Calculated properties

We ran SevenNet-0 (machine-learned potential) on KBaZrNbO6 [F-43m] and found that its volume of the unit cell (Z = 4) is 576.8 Å³ and its volume per atom is 14.42 Å³.
We ran DFT (r2SCAN) on Pt9In2Al [P4/mmm] and found that its conventional cell volume (Z = 1) is 188.3 Å³.